Calculated properties

| Crystal | Symmetry | Functional | Result |
|---|---|---|---|
| Bi2MnTiO6 | R3 | DFT-r2SCAN | conventional cell volume (hexagonal axes) 392.4 Å³; number of atoms in the cell 30 |
| Ga2Al3Sb5 | R3m | DFT-r2SCAN | conventional cell volume (hexagonal axes, 30 atoms) 876.7 Å³ |
| LaWC2 | Pnma | DFT-r2SCAN | conventional cell volume 239.8 Å³; number of formula units Z 4; volume per atom 14.99 Å³ |
| WC-type TaC | - | PET-OMat-S (machine-learned potential) | conventional cell volume 23.22 Å³; number of formula units Z 1 |